Computed values

Crystal, Space group, Case, Method, Remark, Result
VNb2, P-3m1, -, LAK, -, volume 17.3 Å³/atom
LaCo2B2, I4/mmm, -, r2SCAN, without LO-TO splitting, top optical phonon 607 cm-1
WBTe3, P-3m1, -, r2SCAN+D4, -, volume 24.0 Å³/atom
Rb2LiIrF6, Fm-3m, -, HSE06, -, calculated band gap 4.52 eV
NaTaO3/K0.5Na0.5Ta0.5Sb0.5O3 on SrTiO3(001), -, -, a dielectric-dependent hybrid + SOC, -, hole barrier from the first layer into the second 0.292 eV; calculated first layer's gap 4.452 eV; calculated second layer's gap 5.487 eV
V3Mn, Cmmm, -, PET-OMat-S (machine-learned potential), -, lowest optical phonon at the zone centre (negative if imaginary) 128.2 cm⁻¹
KGeVCl6, C2, spins parallel, SCAN0, -, net moment 0.22 μB/atom
BVO4, I-4, -, HSEsol, -, lowest optical phonon at the zone centre (negative if imaginary) 89.00 cm⁻¹